Simulation summary

We ran r2SCAN meta-GGA on BaZrIr (P4/nmm) and found that its unscreened free-electron (Drude) plasma energy is 2.96 eV, its minimum unscreened ħω_p over polarizations is 2.46 eV, its energy of the lowest plasmon mode is 11.20 eV, its solar absorptivity of the opaque material is 53 %, its T_lum (film thickness 10 nm) is 36 % and its width of the hyperbolic frequency range is 0.00 eV. When Ni2CuZn (Cm, #8) is calculated with r2SCAN meta-GGA, the unscreened free-electron (Drude) plasma energy is 5.30 eV, the minimum unscreened ħω_p over polarizations is 5.17 eV, the energy of the lowest plasmon mode is 11.21 eV, the LSPR quality factor −ε′/ε″ (λ = 633 nm) is 0.37, the solar absorptivity of the opaque material is 35 % and the T_lum (film thickness 10 nm) is 26 %. We ran r2SCAN meta-GGA on MgPd2Au5 (Pbam, #55) and found that its unscreened free-electron (Drude) plasma energy is 5.35 eV, its minimum unscreened ħω_p over polarizations is 5.17 eV, its LSPR quality factor −ε′/ε″ (λ = 633 nm) is 0.70, its solar absorptivity of the opaque material is 32 %, its T_lum (film thickness 10 nm) is 32 % and its width of the hyperbolic frequency range is 0.00 eV. We ran r2SCAN meta-GGA on La2Cu2In3 (C2/m, #12) and found that its unscreened free-electron (Drude) plasma energy is 3.13 eV, its minimum unscreened ħω_p over polarizations is 2.87 eV, its energy of the lowest plasmon mode is 11.77 eV, its LSPR quality factor −ε′/ε″ (λ = 633 nm) is 0.30, its solar absorptivity of the opaque material is 39 % and its T_lum (film thickness 10 nm) is 24 %. When Sc4Pd2AuIn (R-3m) is calculated with r2SCAN meta-GGA, the unscreened free-electron (Drude) plasma energy is 4.43 eV, the minimum unscreened ħω_p over polarizations is 4.03 eV, the energy of the lowest plasmon mode is 12.07 eV, the LSPR quality factor −ε′/ε″ (λ = 633 nm) is 0.05, the solar absorptivity of the opaque material is 43 % and the T_lum (film thickness 10 nm) is 46 %. When Y6Mg23Zn (Fm-3m) is calculated with r2SCAN meta-GGA, the unscreened free-electron (Drude) plasma energy is 2.64 eV, the energy of the lowest plasmon mode is 11.31 eV, the LSPR quality factor −ε′/ε″ (λ = 633 nm) is 0.55, the solar absorptivity of the opaque material is 30 %, the T_lum (film thickness 10 nm) is 23 % and the mean ε2 over 800–2500 nm (interband only, no Drude term) is 52. When GeAsTe2 (Pmmm, #47) is calculated with r2SCAN+rVV10, the unscreened free-electron (Drude) plasma energy is 7.89 eV, the minimum unscreened ħω_p over polarizations is 7.70 eV, the energy of the lowest plasmon mode is 5.85 eV, the LSPR quality factor −ε′/ε″ (λ = 633 nm) is 1.6, the solar absorptivity of the opaque material is 15 % and the T_lum (film thickness 10 nm) is 14 %. We ran r2SCAN meta-GGA on Ta14NbMo (Cmmm, #65) and found that its unscreened free-electron (Drude) plasma energy is 6.65 eV, its minimum unscreened ħω_p over polarizations is 5.58 eV, its energy of the lowest plasmon mode is 22.17 eV, its LSPR quality factor −ε′/ε″ (λ = 633 nm) is 0.33, its solar absorptivity of the opaque material is 32 % and its T_lum (film thickness 10 nm) is 37 %.